We ran DFT-r2SCAN on Fe3Si (triiron silicide) in P63/mmc, hexagonal and found that its logarithmic volume derivative of the magnetic moment is 1.10 and its bulk modulus (K) is 162 GPa. When AgCaSr3 in Cm, monoclinic is calculated with DFT-r2SCAN, the logarithmic volume derivative of the magnetic moment is -0.54. We ran DFT-r2SCAN on NbTi2Zn in I4/mmm, tetragonal and found that its logarithmic volume derivative of the magnetic moment is 7.71 and its bulk modulus (K) is 125 GPa. When OScY3 in Pm-3m, cubic is calculated with DFT-r2SCAN, the logarithmic volume derivative of the magnetic moment is 1.35 and the bulk modulus (K) is 65.4 GPa. We ran DFT-r2SCAN on Mn2Pt5Zn in Pbam, orthorhombic and found that its logarithmic volume derivative of the magnetic moment is 0.27 and its bulk modulus (K) is 207 GPa. When hexagonal dimanganese phosphide is calculated with DFT-r2SCAN, the logarithmic volume derivative of the magnetic moment is 1.31 and the bulk modulus (K) is 105 GPa. When C2MnSc2 in C2/m, monoclinic is calculated with DFT-r2SCAN, the logarithmic volume derivative of the magnetic moment is 1.45 and the bulk modulus (K) is 116 GPa. When Al3CoGd3Ge2 in P-62m, hexagonal is calculated with DFT-r2SCAN, the logarithmic volume derivative of the magnetic moment is 0.25 and the bulk modulus (K) is 90.1 GPa. When Ge2Mn in C2/m, monoclinic is calculated with DFT-r2SCAN, the logarithmic volume derivative of the magnetic moment is 1.52 and the bulk modulus (K) is 56.0 GPa.